Calculated properties

When In4SeS3 (space group P63/mmc) (wavelength: 405, thickness: 500, diameter: 20, bias: 1.2, gap: HSE06, bands: semilocal) is calculated with AMSET (on r²SCAN's bands), the photodiode electron mobility μn is 414.1 cm²/(V s) and the photodiode hole mobility μh is 77.2 cm²/(V s).
We ran AMSET (on HSE06's bands) on Ba2Ag2Se3 (space group C2/m) and found that its photodiode electron mobility μn is 84.5 cm²/(V s) and its photodiode hole mobility μh is 15.0 cm²/(V s).
We ran AMSET (on HSE06's bands) on Mg5ZnSn6Sb12 (space group I-4) (wavelength: 850, thickness: 1000, diameter: 20, bias: 1, gap: HSE06, bands: hse06) and found that its photodiode electron mobility μn is 5709.7 cm²/(V s) and its photodiode hole mobility μh is 431.1 cm²/(V s).